Task: estimate the r²SCAN + SOC result for monoclinic K<sub>2</sub>Ba<sub>3</sub>Cu<sub>2</sub>Sb<sub>2</sub>S<sub>10</sub> (C2/m) (remark: The undoped crystal's own electrons and holes change the coefficient by 10 μV/K or more up to 10¹⁸ per cm³ at 900 K, and the second set's often at heavier doping and lower temperature too. Those values hang on the gap, and on giving electrons and holes the same relaxation time. r2SCAN usually makes a gap too narrow).
Answer: undoped electrical conductivity over relaxation time at 900 K 0.0013 ×10¹⁸ per Ω m s

Q: What does r²SCAN + SOC give for monoclinic CuAuS<sub>4</sub> (P2/c) (remark: The undoped crystal's own electrons and holes change the coefficient by 10 μV/K or more up to 10¹⁸ per cm³ at 300 K, up to 10¹⁹ at 600 K and up to 10²⁰ at 900 K, and the second set's often at heavier doping and lower temperature too. Those values, of which some even have their sign reversed, hang on the gap, and on giving electrons and holes the same relaxation time. r2SCAN usually makes a gap too narrow. HSE06 gives these bands a gap of 0.71 eV)?
A: The lowest principal conductivity over scattering time at 300 K without doping is 0.025 ×10¹⁸ per Ω m s, the lowest principal conductivity over scattering time at 600 K without doping is 0.53 ×10¹⁸ per Ω m s and the lowest principal conductivity over scattering time at 900 K without doping is 1.9 ×10¹⁸ per Ω m s.

Q: What does HSE06 + SOC give for monoclinic Nb<sub>2</sub>NiSe<sub>2</sub>S<sub>4</sub> (C2/m)?
A: The σ/τ in the direction of maximum conductivity at zero doping and T = 300 K is 220 ×10¹⁸ per Ω m s, the σ/τ in the direction of maximum conductivity at zero doping and T = 600 K is 220 ×10¹⁸ per Ω m s, the σ/τ in the direction of maximum conductivity at zero doping and T = 900 K is 220 ×10¹⁸ per Ω m s, the undoped electrical conductivity normalised by relaxation time τ (second principal axis, 300 K) is 30 ×10¹⁸ per Ω m s, the undoped electrical conductivity normalised by relaxation time τ (second principal axis, 600 K) is 29 ×10¹⁸ per Ω m s and the undoped electrical conductivity normalised by relaxation time τ (second principal axis, 900 K) is 28 ×10¹⁸ per Ω m s.

Q: What does r²SCAN + SOC give for Tl2HgSnSe4 (I-42m) (remark: The undoped crystal's own electrons and holes change the coefficient by 10 μV/K or more up to 10¹⁹ per cm³ at 900 K, and the second set's often at heavier doping and lower temperature too. Those values hang on the gap, and on giving electrons and holes the same relaxation time. r2SCAN usually makes a gap too narrow. HSE06 gives these bands a gap of 0.91 eV)?
A: The intrinsic a-axis conductivity per unit relaxation time (σ<sub>a</sub>/τ) at T = 600 K is 0.0044 ×10¹⁸ per Ω m s, the intrinsic a-axis conductivity per unit relaxation time (σ<sub>a</sub>/τ) at T = 900 K is 0.088 ×10¹⁸ per Ω m s, the intrinsic electrical conductivity in the c direction divided by the relaxation time at 600 K is 0.0031 ×10¹⁸ per Ω m s and the intrinsic electrical conductivity in the c direction divided by the relaxation time at 900 K is 0.071 ×10¹⁸ per Ω m s.

Q: What does r²SCAN + SOC give for hexagonal HfIr<sub>3</sub>B<sub>4</sub> (P6<sub>3</sub>/m) (remark: The undoped crystal's own electrons and holes change the coefficient by 10 μV/K or more up to 10²¹ per cm³ at 300 K, up to 10²¹ at 600 K and up to 10²¹ at 900 K, and the second set's often at heavier doping and lower temperature too. Those values, of which some even have their sign reversed, hang on the overlap, and on giving electrons and holes the same relaxation time. r2SCAN can close a real gap. HSE06 gives these bands no gap)?
A: The intrinsic a-axis conductivity per unit relaxation time (σ<sub>a</sub>/τ) at T = 300 K is 97 ×10¹⁸ per Ω m s, the intrinsic a-axis conductivity per unit relaxation time (σ<sub>a</sub>/τ) at T = 600 K is 88 ×10¹⁸ per Ω m s, the intrinsic a-axis conductivity per unit relaxation time (σ<sub>a</sub>/τ) at T = 900 K is 81 ×10¹⁸ per Ω m s, the intrinsic electrical conductivity in the c direction divided by the relaxation time at 300 K is 290 ×10¹⁸ per Ω m s, the intrinsic electrical conductivity in the c direction divided by the relaxation time at 600 K is 270 ×10¹⁸ per Ω m s and the intrinsic electrical conductivity in the c direction divided by the relaxation time at 900 K is 250 ×10¹⁸ per Ω m s.

Q: What does r²SCAN + SOC give for tetragonal Sr<sub>4</sub>BiAsO (I4mm)?
A: The undoped electrical conductivity over relaxation time at 600 K is 0.00014 ×10¹⁸ per Ω m s and the undoped electrical conductivity over relaxation time at 900 K is 0.0074 ×10¹⁸ per Ω m s.

Task: estimate the r²SCAN + SOC result for monoclinic Cd<sub>2</sub>Ge<sub>2</sub>AsP<sub>3</sub> (C2) (remark: The undoped crystal's own electrons and holes change the coefficient by 10 μV/K or more up to 10¹⁸ per cm³ at 900 K, and the second set's often at heavier doping and lower temperature too. Those values hang on the gap, and on giving electrons and holes the same relaxation time. r2SCAN usually makes a gap too narrow. HSE06 gives these bands a gap of 1.34 eV).
Answer: σ/τ in the direction of maximum conductivity at zero doping and T = 600 K 0.00032 ×10¹⁸ per Ω m s, σ/τ in the direction of maximum conductivity at zero doping and T = 900 K 0.013 ×10¹⁸ per Ω m s, undoped electrical conductivity normalised by relaxation time τ (second principal axis, 600 K) 0.00026 ×10¹⁸ per Ω m s, undoped electrical conductivity normalised by relaxation time τ (second principal axis, 900 K) 0.011 ×10¹⁸ per Ω m s, lowest principal conductivity over scattering time at 600 K without doping 0.00024 ×10¹⁸ per Ω m s and lowest principal conductivity over scattering time at 900 K without doping 0.011 ×10¹⁸ per Ω m s

Task: estimate the r²SCAN + SOC result for rhombohedral BiI3 (R-3).
Answer: intrinsic a-axis conductivity per unit relaxation time (σ<sub>a</sub>/τ) at T = 900 K 0.0013 ×10¹⁸ per Ω m s and intrinsic electrical conductivity in the c direction divided by the relaxation time at 900 K 0.00049 ×10¹⁸ per Ω m s

Task: estimate the r²SCAN + SOC result for Ba6Ge2NF (P21/c) (remark: The undoped crystal's own electrons and holes change the coefficient by 10 μV/K or more up to 10¹⁸ per cm³ at 600 K and up to 10¹⁹ at 900 K, and the second set's often at heavier doping and lower temperature too. Those values hang on the gap, and on giving electrons and holes the same relaxation time. r2SCAN usually makes a gap too narrow. HSE06 gives these bands a gap of 0.78 eV).
Answer: σ/τ in the direction of maximum conductivity at zero doping and T = 300 K 2.5e-05 ×10¹⁸ per Ω m s, σ/τ in the direction of maximum conductivity at zero doping and T = 600 K 0.025 ×10¹⁸ per Ω m s, σ/τ in the direction of maximum conductivity at zero doping and T = 900 K 0.29 ×10¹⁸ per Ω m s, undoped electrical conductivity normalised by relaxation time τ (second principal axis, 300 K) 1.7e-05 ×10¹⁸ per Ω m s, undoped electrical conductivity normalised by relaxation time τ (second principal axis, 600 K) 0.020 ×10¹⁸ per Ω m s and undoped electrical conductivity normalised by relaxation time τ (second principal axis, 900 K) 0.27 ×10¹⁸ per Ω m s

Q: What does r²SCAN + SOC give for monoclinic CdSbS<sub>2</sub>Br (C2/m)?
A: The undoped electrical conductivity over relaxation time at 900 K is 0.00019 ×10¹⁸ per Ω m s.

Q: What does HSE06 + SOC give for Sr2CaP4 (Fdd2)?
A: The undoped electrical conductivity over relaxation time at 900 K is 0.0013 ×10¹⁸ per Ω m s.

Q: What does HSE06 + SOC give for monoclinic Tl<sub>3</sub>BSe<sub>3</sub> (P2<sub>1</sub>/m)?
A: The σ/τ in the direction of maximum conductivity at zero doping and T = 600 K is 0.00020 ×10¹⁸ per Ω m s, the σ/τ in the direction of maximum conductivity at zero doping and T = 900 K is 0.013 ×10¹⁸ per Ω m s, the undoped electrical conductivity normalised by relaxation time τ (second principal axis, 600 K) is 0.00019 ×10¹⁸ per Ω m s, the undoped electrical conductivity normalised by relaxation time τ (second principal axis, 900 K) is 0.012 ×10¹⁸ per Ω m s, the lowest principal conductivity over scattering time at 600 K without doping is 8.7e-05 ×10¹⁸ per Ω m s and the lowest principal conductivity over scattering time at 900 K without doping is 0.0057 ×10¹⁸ per Ω m s.

Task: estimate the r²SCAN + SOC result for monoclinic Sr<sub>3</sub>Al<sub>2</sub>P<sub>4</sub> (C2/c).
Answer: undoped electrical conductivity over relaxation time at 900 K 0.00022 ×10¹⁸ per Ω m s

Q: What does r²SCAN + SOC give for rhombohedral Ba<sub>3</sub>V<sub>2</sub>S<sub>8</sub> (R-3m)?
A: The intrinsic a-axis conductivity per unit relaxation time (σ<sub>a</sub>/τ) at T = 900 K is 0.0020 ×10¹⁸ per Ω m s and the intrinsic electrical conductivity in the c direction divided by the relaxation time at 900 K is 0.0010 ×10¹⁸ per Ω m s.

Q: What does r²SCAN + SOC give for kermesite (antimony oxysulfide)?
A: The undoped electrical conductivity over relaxation time at 900 K is 0.0013 ×10¹⁸ per Ω m s.

Task: estimate the r²SCAN + SOC result for rhombohedral HgAsP (R3m) (remark: The undoped crystal's own electrons and holes change the coefficient by 10 μV/K or more up to 10¹⁸ per cm³ at 600 K and up to 10¹⁹ at 900 K, and the second set's often at heavier doping and lower temperature too. Those values, of which some even have their sign reversed, hang on the gap, and on giving electrons and holes the same relaxation time. r2SCAN usually makes a gap too narrow. HSE06 gives these bands a gap of 0.70 eV).
Answer: intrinsic a-axis conductivity per unit relaxation time (σ<sub>a</sub>/τ) at T = 300 K 0.00020 ×10¹⁸ per Ω m s, intrinsic a-axis conductivity per unit relaxation time (σ<sub>a</sub>/τ) at T = 600 K 0.086 ×10¹⁸ per Ω m s, intrinsic a-axis conductivity per unit relaxation time (σ<sub>a</sub>/τ) at T = 900 K 0.81 ×10¹⁸ per Ω m s, intrinsic electrical conductivity in the c direction divided by the relaxation time at 300 K 0.00039 ×10¹⁸ per Ω m s, intrinsic electrical conductivity in the c direction divided by the relaxation time at 600 K 0.17 ×10¹⁸ per Ω m s and intrinsic electrical conductivity in the c direction divided by the relaxation time at 900 K 1.5 ×10¹⁸ per Ω m s